DFT results

Within r2SCAN+D3(BJ), Hf2SnSSe5 in No. 156 is found to have a cell volume V (9 atoms) of 226.3 Å³.
Within PET-OMat-S (machine-learned potential), Mn2Cd2N in Cmmm (remark: doubtful) is found to have a cell volume V (Z = 2) of 153.4 Å³.
C6H6AgN3O4 in No. 14 was studied in r2SCAN+rVV10, where its cell volume V (80 atoms) equals 782.4 Å³.
TcO2 (technetium(IV) oxide) in No. 136 was studied in DFT-PBEsol, where its cell volume V (6 atoms) equals 62.36 Å³.
CsRbCa2As2 in No. 99 was studied in PET-OMAD-S (machine-learned potential), where its cell volume V equals 209.7 Å³ and its number of atoms in the cell equals 6.
Within r2SCAN+U+rVV10, ilmenite-type manganese metastannate is found to have a cell volume V (hexagonal axes, Z = 6) of 359.7 Å³.
Within DFT-PBEsol, Pb6S5Se in No. 12 is found to have a cell volume V of 627.8 Å³, a number of formula units Z of 2 and a volume per atom of 26.16 Å³.
Within r2SCAN+rVV10, Pt8Sn in I4/mmm is found to have a cell volume V of 279.2 Å³, a number of formula units Z of 2 and a volume per atom of 15.51 Å³.
Within DFT-r2SCAN, Y4Mg3Fe in P4/mmm is found to have a cell volume V (8 atoms) of 208.8 Å³.
CaZn2N2 in P-3m1 was studied in RPBE, where its cell volume V (5 atoms) equals 65.20 Å³.
Cs2SiF6 (cesium silicofluoride) in No. 225 was studied in DFT-r2SCAN, where its cell volume V (Z = 4) equals 696.8 Å³ and its volume per atom equals 19.36 Å³.
CdHg7S6Te2 in No. 156 was studied in PET-OMat-S (machine-learned potential), where its cell volume V equals 467.1 Å³ and its number of formula units Z equals 1.
Within DFT-PBEsol, LuMn2Sn2 in No. 139 (remark: not the ground state) is found to have a cell volume V of 193.1 Å³ and a number of formula units Z of 2.
CsInCl2 in No. 63 was studied in PET-MAD-S 1.6 (machine-learned potential), where its cell volume V (16 atoms) equals 570.1 Å³ and its volume per atom equals 35.63 Å³.
Within DFT-r2SCAN, Mg2Hf2CuAgZn2 in P-4m2 is found to have a cell volume V of 136.3 Å³ and a number of atoms in the cell of 8.
C17H8Br2F4O2 in P-1 was studied in r2SCAN+rVV10, where its cell volume V (Z = 2) equals 744.5 Å³ and its volume per atom equals 11.28 Å³.
NiPdF4 in No. 14 was studied in r2SCAN+U, where its cell volume V (12 atoms) equals 136.2 Å³.
Within SevenNet-l3i5 (machine-learned potential), HfPtSi in No. 62 is found to have a cell volume V of 195.4 Å³ and a number of atoms in the cell of 12.
Within DFT-r2SCAN, NaRa4B3N6 in No. 229 is found to have a cell volume V (28 atoms) of 533.7 Å³.
Within DFT-PBEsol, InGa3As3Sb in Amm2 is found to have a cell volume V of 407.8 Å³ and a number of atoms in the cell of 16.
Nb2PdTe6 in C2/m was studied in r2SCAN+rVV10, where its cell volume V (18 atoms) equals 491.6 Å³.
Within DFT-PBE, Lu4Cr3Ga16 in No. 123 is found to have a cell volume V of 417.9 Å³ and a number of atoms in the cell of 23.
Cu3Au in No. 225 was studied in PET-OMAD-S (machine-learned potential), where its cell volume V equals 205.9 Å³ and its number of atoms in the cell equals 16.
MgCN2 in R-3m was studied in DFT-HSE06, where its cell volume V (hexagonal axes) equals 130.9 Å³ and its number of formula units Z equals 3.